First-principles data

Calculations on CaPtPd2 (space group P4/mmm) with PBEsol yield a unit cell volume of 66.06 Å³, a number of atoms in the cell of 4 and a volume per atom of 16.52 Å³.

With MACE-MPA-0 (machine-learned potential), we obtain for WSiC2 (space group P3m1) a unit cell volume of 91.31 Å³, a number of atoms in the cell of 8 and a volume per atom of 11.41 Å³.